Computed values

DFT (r2SCAN) gives NASICON sodium dizirconium tris(phosphate) (at 300 K) a median speed (heat carriers) of 3.1 km/s. r2SCAN+rVV10 gives MgAl2S4 (space group R-3m) (at 600 K) a median speed (heat carriers along the best direction) of 2.8 km/s and a median lifetime (heat carriers along the best direction) of 5.7 ps. DFT (r2SCAN) predicts that monoclinic InGa<sub>3</sub>O<sub>6</sub> (space group No. 8) (at 300 K) has a median speed (heat carriers along the worst direction) of 1.6 km/s and a median lifetime (heat carriers along the worst direction) of 5.6 ps. r2SCAN+rVV10 gives monoclinic YInBr<sub>6</sub> (space group No. 5) (at 300 K) a median speed (heat carriers along the best direction) of 1.0 km/s and a median lifetime (heat carriers along the best direction) of 9.6 ps. r2SCAN+U gives MnPtTeO6 (space group P-31c) (at 300 K) a median speed (heat carriers along the best direction) of 2.4 km/s and a median lifetime (heat carriers along the best direction) of 17 ps. DFT (r2SCAN) gives trigonal LaMgCuP<sub>2</sub> (space group No. 156) (at 300 K) a median speed (heat carriers along the worst direction) of 1.8 km/s and a median lifetime (heat carriers along the worst direction) of 6.3 ps. DFT (r2SCAN) gives tetragonal EuBi<sub>2</sub>O<sub>4</sub>Br (space group No. 123) (at 300 K) a median speed (heat carriers along the worst direction) of 1.6 km/s and a median lifetime (heat carriers along the worst direction) of 56 ps. r2SCAN+rVV10 gives orthorhombic gallium sesquitelluride (Ga<sub>2</sub>Te<sub>3</sub>) (space group No. 44) (at 600 K) a median speed (heat carriers along the best direction) of 1.4 km/s and a median lifetime (heat carriers along the best direction) of 6.2 ps. DFT (r2SCAN) predicts that anatase TiO2 (space group I41/amd) (at 300 K) has a median speed (heat carriers along the best direction) of 3.3 km/s and a median lifetime (heat carriers along the best direction) of 3.7 ps. r2SCAN+rVV10 gives Mo2TeSe3 (space group P3m1) (at 600 K) a median speed (heat carriers along the worst direction) of 1.4 km/s and a median lifetime (heat carriers along the worst direction) of 57 ps. DFT (r2SCAN) predicts that orthorhombic BaSn<sub>2</sub>O<sub>3</sub> (space group No. 63) (at 300 K) has a median speed (heat carriers along the worst direction) of 1.4 km/s and a median lifetime (heat carriers along the worst direction) of 5.9 ps. r2SCAN+U gives monoclinic sodium iron double molybdate (NaFeMo<sub>2</sub>O<sub>8</sub>) (space group No. 15) (at 300 K) a median speed (heat carriers) of 2.0 km/s. DFT (r2SCAN) gives wurtz-stannite Li<sub>2</sub>CdGeO<sub>4</sub> (at 600 K) a median speed (heat carriers along the worst direction) of 1.8 km/s and a median lifetime (heat carriers along the worst direction) of 10 ps. r2SCAN+rVV10 gives trigonal elemental selenium (space group No. 152) (at 600 K) a median speed (heat carriers along the best direction) of 1.7 km/s and a median lifetime (heat carriers along the best direction) of 2.8 ps. r2SCAN+U predicts that monoclinic Ba<sub>2</sub>VO(PO<sub>4</sub>)<sub>2</sub> (space group No. 15) (at 300 K) has a median speed (heat carriers along the worst direction) of 1.7 km/s and a median lifetime (heat carriers along the worst direction) of 3.9 ps. r2SCAN+rVV10 predicts that monoclinic divanadium pentoxide (V<sub>2</sub>O<sub>5</sub>) (space group No. 12) (at 600 K) has a median speed (heat carriers along the best direction) of 3.2 km/s and a median lifetime (heat carriers along the best direction) of 2.1 ps. r2SCAN+U gives monoclinic InCr<sub>2</sub>F<sub>6</sub> (space group No. 5) (at 300 K) a median speed (heat carriers along the worst direction) of 1.1 km/s and a median lifetime (heat carriers along the worst direction) of 2.9 ps. DFT (r2SCAN) gives CuGeF6 (space group P-1) (at 300 K) a median speed (heat carriers along the best direction) of 2.2 km/s and a median lifetime (heat carriers along the best direction) of 5.2 ps. DFT (r2SCAN) predicts that orthorhombic Na<sub>2</sub>PtO<sub>2</sub> (space group No. 71) (at 300 K) has a median speed (heat carriers along the best direction) of 3.6 km/s and a median lifetime (heat carriers along the best direction) of 16 ps. DFT (r2SCAN) predicts that Li2CdSiO4 (space group Pnma) (at 300 K) has a median speed (heat carriers along the worst direction) of 1.9 km/s and a median lifetime (heat carriers along the worst direction) of 35 ps. r2SCAN+rVV10 gives hexagonal W<sub>2</sub>SeS<sub>3</sub> (space group No. 187) (at 300 K) a median speed (heat carriers along the best direction) of 2.5 km/s and a median lifetime (heat carriers along the best direction) of 68 ps. r2SCAN+U gives orthorhombic GaVO<sub>3</sub> (space group No. 63) (at 600 K) a median speed (heat carriers along the best direction) of 3.5 km/s and a median lifetime (heat carriers along the best direction) of 3.2 ps. r2SCAN+rVV10 gives CdSbS2Br (space group C2/m) (at 300 K) a median speed (heat carriers along the worst direction) of 1.1 km/s and a median lifetime (heat carriers along the worst direction) of 10 ps. r2SCAN+rVV10 gives LaScSe3 (space group Pnma) (at 300 K) a median speed (heat carriers along the worst direction) of 1.8 km/s and a median lifetime (heat carriers along the worst direction) of 6.0 ps.